Calculated properties

formula; symmetry; functional; unit cell volume (Z = 4) [Å³]
CuIn2; Fm-3m; PBEsol; 245.7